Simulation summary

When Fm-3m Co2FeAl(100) on I4/mmm Mn3Ga(001) is calculated with r2SCAN+rVV10, the work of interfacial separation is 5.68 J m⁻², the shortest nearest-neighbour distance across the interface is 2.46 Å and the contact potential difference Φ(Co2FeAl) − Φ(Mn3Ga) is -0.08 eV. We ran r2SCAN+rVV10 on fcc gold (111) grown on tetragonal pentatantalum trisilicide (110) and found that its work of interfacial separation is 3.56 J m⁻², its shortest nearest-neighbour distance across the interface is 2.47 Å and its contact potential difference Φ(Au) − Φ(Ta5Si3) is 1.05 eV. When V-terminated vanadium aluminum carbide (0001) (211 MAX type) covered by cadmium (0001) is calculated with r2SCAN+rVV10, the work of separation (WoS) is 2.58 J m⁻², the W_adh (upper limit 2 × metal surface energy) is 0.919 J m⁻², the equilibrium contact angle is 0 ° and the interfacial separation is 2.45 Å. When rhombohedral molybdenum disulfide (0001) grown on cubic boron phosphide (111)B is calculated with r2SCAN+rVV10, the work of interfacial separation is 0.53 J m⁻², the shortest nearest-neighbour distance across the interface is 1.97 Å and the interfacial dipole shift is -0.40 eV. When the MgCu3Cl2(OH)6 bilayer is calculated with r2SCAN+rVV10, the interlayer separation energy is 0.729 J m⁻², the interlayer shear stiffness is 48.4 GPa/nm and the vdW gap between facing atomic planes is 1.506 Å. When cubic gallium arsenide (111)B grown on α-SrUO4 (01-12) is calculated with r2SCAN+rVV10, the work of interfacial separation is 0.95 J m⁻², the shortest nearest-neighbour distance across the interface is 1.80 Å and the interfacial dipole shift is 0.54 eV. When tetragonal AlInAs2 (100) [zincblende (110)] grown on rhombohedral KNdS2 (10-14) is calculated with r2SCAN+rVV10, the work of interfacial separation is 0.637 J m⁻², the shortest nearest-neighbour distance across the interface is 2.34 Å and the interfacial dipole shift is 1.75 eV. We ran r2SCAN+rVV10 on hexagonal tantalum disilicide (0001) grown on cubic indium arsenide (110) (remark: this method failed a lab check: work of separation) and found that its work of interfacial separation is 1.58 J m⁻².